First-principles data

compound & symmetry & case & theory & 50% quantile of the κ$_L$-weighted phonon frequency distribution [cm-1] & 90% quantile of the κ$_L$-weighted phonon frequency distribution [cm-1] \\
\hline
Hf2N2Se & P63/mmc & at 600 K & r²SCAN & 96 & 177 \\
MnHfO$_4$ & P2/c & evaluated at temperature T = 300 K & r2SCAN+U & 90 & 366 \\